Crystal; Symmetry; Functional; Result
PtPdNi3; Imm2; MACE-MPA-0 (machine-learned potential); "unit cell volume (10 atoms) 129.6 Å³; volume per atom 12.96 Å³"
Sc2C3N6; C2/m; DFT (PBEsol); "unit cell volume 235.6 Å³; number of formula units Z 2; volume per atom 10.71 Å³"
antiperovskite Lu3AlC; Pm-3m; DFT (PBEsol); "unit cell volume (5 atoms) 102.9 Å³; volume per atom 20.59 Å³"
CsY2CuS4; Cmcm; r2SCAN meta-GGA; unit cell volume (Z = 4) 777.9 Å³